formula & space group & system & functional & result \\
\hline
monoclinic Mn$_{2}$Au$_{2}$Te (manganese gold telluride) & P2$_{1}$/m, #11 & - & r2SCAN+rVV10 & heat of formation -0.33 eV atom⁻¹ \\
orthorhombic Rb$_{2}$KLiBr$_{4}$ (rubidium potassium lithium bromide) & Imma, #74 & - & r2SCAN+rVV10 & m$_{e}$* (DOS) 0.39 m0; N$_{c}$ at 300 K 6e+18 cm^-3; energy separation between the two lowest conduction bands 0.98 eV; hole mass 3.4 m0; m*$_{DOS}$,h 5.8 m0; effective valence band density of states (300 K) 3.5e+20 cm^-3 \\
P-3m1 MgBe2N2(0001) on F-43m InSb(111)A & - & - & r2SCAN+rVV10 & separation work 0.483 J/m^2; shortest interfacial contact distance 2.72 angstrom; interface dipole potential -0.545 eV \\
tetragonal Zn$_{3}$Mn$_{9}$O$_{16}$ (zinc manganese oxide) & P$\bar{4}$m2, #115 & at a temperature of 600 K & r2SCAN+U & frequency below which phonons contribute 50% of κ$_{L}$ 74 cm^-1; frequency below which phonons contribute 90% of κ$_{L}$ 262 cm^-1 \\